GGA-PBEsol predicts that a (100) slab of BaPdSn₃ (I4mm) (film 4.9 angstroms in thickness) has a density of electronic states g(E) within roughly 0.2 eV on either side of the Fermi level of 0.842 states/eV per atom.
r²SCAN gives Cu₃IrMg₂ (R-3m) a density of electronic states g(E) within roughly 0.2 eV on either side of the Fermi level of 0.413 states/eV per atom, an unscreened plasma energy averaged over polarisation directions of 4.712 eV, a ħω_p,ab of 4.868 eV, a c-axis Drude plasma frequency of 4.382 eV, a (ρλ)_avg over directions of 12.23 10⁻¹⁶ Ω m² and a ρ_0λ within the basal plane of 11.53 10⁻¹⁶ Ω m².